DFT results

CuPd(110)/wurtzite-structured BeO(11−20) stack by r2SCAN+rVV10 -> vertical distance across the interface 2.21 Å
Ti(0001) on Sc2Si2O7(110) (thortveitite structure) by r2SCAN+rVV10 -> vertical distance across the interface 1.67 Å
Nb(110) on NaTaO3(001) (orthorhombic perovskite structure) by r2SCAN+rVV10 -> vertical distance across the interface 1.30 Å
W(110)/MnP-structured PdSi(111) stack by r2SCAN+rVV10 -> vertical distance across the interface 1.97 Å
Tl(0001) on YTaO4(−111) (M′-fergusonite structure) by r2SCAN+rVV10 -> vertical distance across the interface 2.51 Å
Pd(001)/C(110) (diamond type) stack by r2SCAN+rVV10 -> vertical distance across the interface 1.75 Å
Cu(111) on Al2O3(100) (β-gallia structure) by r2SCAN+rVV10 -> vertical distance across the interface 2.65 Å